ZrTi2GeN (space group Cmcm, #63) by PBEsol => cell volume V 284.6 Å³, number of atoms in the cell 20
bixbyite scandium(III) oxide by r2SCAN => cell volume V 950.4 Å³, number of atoms in the cell 80
calcite calcium carbonate by HSE06 => cell volume V (hexagonal axes, Z = 6) 371.7 Å³, volume per atom 12.39 Å³
CsDyCdSe3 (space group Cmcm, #63) by r2SCAN0 => cell volume V 764.2 Å³, number of formula units Z 4
AgCuCdGeSe4 (space group I-4, #82) by r2SCAN+rVV10 => cell volume V 388.5 Å³, number of atoms in the cell 16
SOF2 (thionyl difluoride) (space group P2_1/c, #14) by HSE06+D3 => cell volume V 533.4 Å³, number of atoms in the cell 32
rock-salt zinc(II) oxide (space group Fm-3m, #225) by PBE => cell volume V (Z = 4) 81.65 Å³
Ta5W2 (space group I4/mmm, #139) by PBEsol => cell volume V 238.3 Å³, number of atoms in the cell 14